DFT results

| formula | symmetry | functional | unit-cell volume (9 atoms) [Å³] |
|---|---|---|---|
| Th₆TcPb₂ | P6̄2m | r2SCAN meta-GGA | 268.3 |